Computed values

Nb6MoZn (space group I4/mmm, #139); SG4; unit cell volume 269.9 Å³; number of atoms in the cell 16; volume per atom 16.87 Å³
Hf4C3N (space group P4/mmm, #123); r²SCAN; unit cell volume (8 atoms) 98.21 Å³; volume per atom 12.28 Å³